DFT results

We ran r2SCAN+D3(BJ) on Al$_{2}$MgS$_{4}$ (P$\bar{4}$2m, tetragonal) and found that its cell volume V is 150.0 Å³, its number of atoms in the cell is 7 and its volume per atom is 21.43 Å³. When Hg$_{2}$CdTe$_{3}$ (I$\bar{4}$m2, tetragonal) is calculated with GGA-PBEsol, the cell volume V is 413.0 Å³, the number of formula units Z is 2 and the volume per atom is 34.41 Å³. We ran HSE06 on AuGaSe2 (R-3m) and found that its cell volume V (hexagonal axes, Z = 3) is 286.0 Å³. When Li4NBr (P-43m) is calculated with revPBE, the cell volume V (6 atoms) is 134.7 Å³ and the volume per atom is 22.45 Å³. When AgThPO (P4/nmm, tetragonal) is calculated with MACE-MPA-0 (machine-learned potential), the cell volume V is 138.7 Å³ and the number of atoms in the cell is 8. When beta-Co is calculated with GGA-PBEsol, the cell volume V is 41.74 Å³ and the number of atoms in the cell is 4. We ran GGA-PBEsol on Sr2Ca4SeTe5 (C2/m) and found that its cell volume V is 763.6 Å³ and its number of atoms in the cell is 24. When Pt$_{3}$BaO$_{6}$ (Cmmm, orthorhombic) is calculated with GGA-PBEsol, the cell volume V (20 atoms) is 256.9 Å³ and the volume per atom is 12.84 Å³. When CuAgRb$_{2}$Br$_{5}$ (Cmc2$_{1}$, orthorhombic) is calculated with r2SCAN+U+rVV10, the cell volume V is 1107 Å³ and the number of formula units Z is 4. We ran GGA-PBE on antiperovskite SnYb$_{3}$O and found that its cell volume V is 107.3 Å³ and its number of formula units Z is 1. We ran HSE06 on MnO (I$\bar{4}$m2, tetragonal) and found that its cell volume V is 52.32 Å³ and its number of formula units Z is 2. When Ga3AsSb2 (I-4m2) is calculated with GGA-PBEsol, the cell volume V (Z = 2) is 318.2 Å³. When Hg$_{3}$As$_{2}$O$_{8}$ (Cmce, orthorhombic) is calculated with HSE06, the cell volume V (Z = 4) is 798.2 Å³. We ran r2SCAN-L on AlSrO$_{3}$ (Pm$\bar{3}$m, cubic) and found that its cell volume V is 54.84 Å³ and its number of formula units Z is 1. We ran PET-OMat-S (machine-learned potential) on pyrite-type PdSe$_{2}$ and found that its cell volume V is 247.8 Å³ and its number of formula units Z is 4. We ran optB86b-vdW on Hg$_{2}$Th (P6$_{3}$/mmc, hexagonal) and found that its cell volume V (Z = 2) is 152.8 Å³ and its volume per atom is 25.47 Å³.